Computed values

Formula  Space group  Functional  Result
KBaPbF₅  P3m1, #156  r²SCAN+U  total spin moment 0.00 μB/formula unit
CuTlIn  F4̄3m, #216  GGA-PBEsol  net moment per formula unit 0.00 μB